Computed values

With rev-vdW-DF2, we obtain for LaRu4Sb12 (space group Im-3) a cell volume V (Z = 2) of 848.2 Å³.
With PBEsol, we obtain for VRh2 (space group Cmcm) a cell volume V (Z = 4) of 159.1 Å³.
With r2SCAN, we obtain for Y3O4 (space group C2/c) a cell volume V (112 atoms) of 1800 Å³ and a volume per atom of 16.07 Å³.
With PET-MAD-S 1.6 (machine-learned potential), we obtain for Hf2CN (space group R-3m) a cell volume V (hexagonal axes) of 145.1 Å³, a number of atoms in the cell of 12 and a volume per atom of 12.09 Å³.
With PBE, we obtain for TmNi3Be2 (space group P6/mmm) a cell volume V of 73.02 Å³ and a number of atoms in the cell of 6.
With LDA, we obtain for HfNb3S4O4 (space group Cmmm) a cell volume V (24 atoms) of 363.8 Å³.
Calculations on BaMgPb (space group P4/nmm) with PBE yield a cell volume V (6 atoms) of 208.7 Å³ and a volume per atom of 34.78 Å³.
With r2SCAN, we obtain for Be2SiO4 (space group Pc) a cell volume V of 121.7 Å³, a number of atoms in the cell of 14 and a volume per atom of 8.690 Å³.
With r2SCAN+D4, we obtain for CuPt-ordered Ga0.5Al0.5As a cell volume V (hexagonal axes) of 270.9 Å³ and a number of atoms in the cell of 12.
With rev-vdW-DF2, we obtain for ordered SnS1.5Se0.5 (space group P2_1/m) a cell volume V (12 atoms) of 288.2 Å³.
Calculations on Co8NiPt (space group P3m1) with EAM (force field) yield a cell volume V (10 atoms) of 114.8 Å³.
Calculations on Mn3Al2Si (space group Cmmm) with rVV10 yield a cell volume V (Z = 2) of 151.2 Å³.
Calculations on TlFeF6 (space group R-3) with PBE0 yield a cell volume V (hexagonal axes) of 369.4 Å³, a number of formula units Z of 3 and a volume per atom of 15.39 Å³.
With optB88-vdW, we obtain for perovskite KZnF3 a cell volume V (Z = 1) of 68.82 Å³.
With PET-OMAD-S (machine-learned potential), we obtain for HfGeSi4N8 (space group Pm) a cell volume V (14 atoms) of 165.0 Å³ and a volume per atom of 11.79 Å³.
Calculations on Ge5Si (space group Imm2) with PET-OMat-S (machine-learned potential) yield a cell volume V of 278.7 Å³, a number of formula units Z of 2 and a volume per atom of 23.22 Å³.
Calculations on Na8PbSi6O18 (space group R-3m) with r2SCAN yield a cell volume V (hexagonal axes, 99 atoms) of 1220 Å³.
Calculations on Cs3Sb2Br9 (space group P-3m1) with r2SCAN+rVV10 yield a cell volume V (Z = 1) of 513.2 Å³.
With r2SCAN+rVV10, we obtain for KMnNpSe3 (space group P2_1/m) a cell volume V (12 atoms) of 353.4 Å³ and a volume per atom of 29.45 Å³.
With r2SCAN+U, we obtain for Fe2VO4 (space group Cmmm) a cell volume V (14 atoms) of 159.5 Å³.
With PBEsol, we obtain for NiS (space group Cmc21) a cell volume V of 122.2 Å³ and a number of atoms in the cell of 8.
With r2SCAN, we obtain for Fr2AgF6 (space group Fm-3m) a cell volume V of 778.5 Å³ and a number of atoms in the cell of 36.
Calculations on CsCrCl3 (space group C2/m) with PBEsol (remark: not the ground state) yield a cell volume V of 541.8 Å³ and a number of formula units Z of 4.
Calculations on SnGePt2O8 (space group Immm) with AM05 yield a cell volume V of 264.4 Å³ and a number of formula units Z of 2.